r2SCAN gives Y3Mg3Rh2Cu (P-62m) a colour parameter L* of 82, a redness (a*) of -1, a CIE 1976 b* coordinate of 2 and a CIE 1976 a,b chroma of 2.
r2SCAN predicts that TiNi4Pt (P6/mmm) has an average net Bader charge per Ti atom of 1.55 e, an average net Bader charge per Ni atom of -0.15 e and an average net Bader charge per Pt atom of -0.95 e.